NbW2Pd3 (space group P4/mmm, No. 123) by PBEsol => cell volume V (Z = 1) 90.85 Å³
Ce2ZrO6 (space group Immm, No. 71) by PBE => cell volume V (18 atoms) 229.7 Å³, volume per atom 12.76 Å³
Aurivillius-phase SrBi2Ta2O9 (space group Cmc21) by r2SCAN+rVV10 => cell volume V 760.5 Å³, number of formula units Z 4, volume per atom 13.58 Å³
MgIrNi2C (space group P4/mmm, No. 123) by PBEsol => cell volume V 58.26 Å³, number of atoms in the cell 5
rock salt MgSe by WC => cell volume V 162.6 Å³, number of formula units Z 4, volume per atom 20.33 Å³
Mg2ZnP2 (space group P3m1, No. 156) by r2SCAN => cell volume V (5 atoms) 91.45 Å³
GdYbTh2Si8 (space group P6/mmm, No. 191) by r2SCAN => cell volume V (12 atoms) 234.4 Å³
Be4CdPo5 (space group I-4, No. 82) by SCAN => cell volume V (20 atoms) 539.2 Å³
Sc2MgGa2 (space group P4/mbm, No. 127) by PBE => cell volume V (Z = 2) 201.4 Å³
La4AgTe3 (space group P2/c, No. 13) by r2SCAN+rVV10 => cell volume V (16 atoms) 529.9 Å³
orthorhombic LiGaS2 by HSE06 => cell volume V (Z = 4) 322.4 Å³
NbVO5 (space group Cm, No. 8) by r2SCAN+rVV10 => cell volume V 181.6 Å³, number of formula units Z 2, volume per atom 12.97 Å³
NbNiGe (space group I4/mmm, No. 139) by MACE-MPA-0 (machine-learned potential) => cell volume V (12 atoms) 173.3 Å³
LiAuSn (space group P6_3/mmc, No. 194) by r2SCAN => cell volume V 115.9 Å³, number of atoms in the cell 6
NiSnO3 (space group R-3, No. 148) by r2SCANh => cell volume V (hexagonal axes, Z = 6) 330.3 Å³
RuCoNi (space group I4mm, No. 107) by PBEsol => cell volume V 68.16 Å³, number of formula units Z 2